Calculated properties

When a HoRh(110)/GaSb(110) stack is calculated with r²SCAN+rVV10 with HSE06 band edges (remark: this method failed a lab check: a barrier's change between two metals on one substrate; 4f levels left out), the E<sub>c</sub> − E<sub>F</sub> at the interface is 0.383 eV and the E<sub>F</sub> − E<sub>v</sub> at the interface is 0.231 eV.

We ran r²SCAN+rVV10 with HSE06 band edges on a V<sub>3</sub>B<sub>4</sub>(001)/YCuS<sub>2</sub>(100) stack (remark: this method failed a lab check: a barrier's change between two metals on one substrate) and found that its E<sub>c</sub> − E<sub>F</sub> at the interface is 0.891 eV and its E<sub>F</sub> − E<sub>v</sub> at the interface is 1.76 eV.